rigid-ion Morse (force field) gives Gd2S3-type scandium sesquioxide a relative energy E<sub>rel</sub> (reference: Pbca structure) of 234.4 meV per atom.
r2SCAN+rVV10 gives SrAu<sub>2</sub>SiS<sub>4</sub> (I222) a modulus of elasticity in shear of 11.8 GPa, an elastic modulus of 32.0 GPa, a Poisson coefficient of 0.36, a D<sub>calc</sub> of 5.75 g/cm³, a bulk modulus B of 34.1 GPa and a Ranganathan–Ostoja-Starzewski anisotropy index of 2.1.